First-principles data

formula, symmetry, theory, result
La2W4SiGe3C2, I4mm, rev-vdW-DF2, volume of the conventional unit cell (24 atoms) 407.7 Å³; volume per atom 16.99 Å³
Zn3Hg2Se4Te, R3m, HSE06, volume of the conventional unit cell (hexagonal axes) 804.3 Å³; number of atoms in the cell 30; volume per atom 26.81 Å³
AlGa2In3N6, P3m1, PBEsol, volume of the conventional unit cell 158.8 Å³; number of formula units Z 1
PbCuY, P63/mmc, PBEsol, volume of the conventional unit cell 130.9 Å³; number of formula units Z 2
Ga2Al2Ti2CdLi, Fmm2, HISS, volume of the conventional unit cell 1012 Å³; number of formula units Z 8
BiBO3 (bismuth orthoborate), Cc, HSE06, volume of the conventional unit cell 260.0 Å³; number of formula units Z 4
MoSe2 (molybdenum(IV) selenide), P-62c, optB86b-vdW, volume of the conventional unit cell (Z = 14) 898.8 Å³
Cu3ZrS4, P-43m, LDA, volume of the conventional unit cell 156.6 Å³; number of atoms in the cell 8
SrGe4Se4S, Immm, PET-OMat-S (machine-learned potential), volume of the conventional unit cell (20 atoms) 481.8 Å³
SnMn2Tl2S6, C2/m, r²SCAN, volume of the conventional unit cell 515.2 Å³; number of atoms in the cell 22
Lu6Y6Ni2CuGa3Ge6, Pm, r²SCAN, volume of the conventional unit cell (24 atoms) 526.8 Å³
MoCs2Br6, I4/mmm, r2SCAN+rVV10, volume of the conventional unit cell (18 atoms) 603.5 Å³
CaSrNI, R-3m, HSE06, volume of the conventional unit cell (hexagonal axes) 594.8 Å³; number of formula units Z 6
Nb3MnP4, P-6m2, r2SCAN+rVV10, volume of the conventional unit cell 249.1 Å³; number of atoms in the cell 16
MoAg2Te4, I-42m, rVV10+U, volume of the conventional unit cell 444.7 Å³; number of formula units Z 2; volume per atom 31.77 Å³
B1 lead(II) selenide, -, revPBE, volume of the conventional unit cell (Z = 4) 245.8 Å³
NiGe, P63/mmc, MS2, volume of the conventional unit cell 54.09 Å³; number of atoms in the cell 4; volume per atom 13.52 Å³
WLa2C3, Cmce, r²SCAN, volume of the conventional unit cell (48 atoms) 877.4 Å³
half-Heusler CdLiSb, -, r2SCAN+D3(BJ), volume of the conventional unit cell 291.0 Å³; number of formula units Z 4; volume per atom 24.25 Å³
Bi2Ge3O9, P63/m, optB86b-vdW, volume of the conventional unit cell 420.3 Å³; number of formula units Z 2; volume per atom 15.01 Å³
Cu4Cs5O9, Immm, r²SCAN, volume of the conventional unit cell (Z = 2) 817.2 Å³; volume per atom 22.70 Å³
ZrICl, P-1, HSE06+D3, volume of the conventional unit cell 333.7 Å³; number of formula units Z 4
SbBN2, R3m, PET-OMAD-S (machine-learned potential), "volume of the conventional unit cell (hexagonal axes, 12 atoms) 126.7 Å³"
TiZrHf2N4, P4mm, HSE06, volume of the conventional unit cell (8 atoms) 89.45 Å³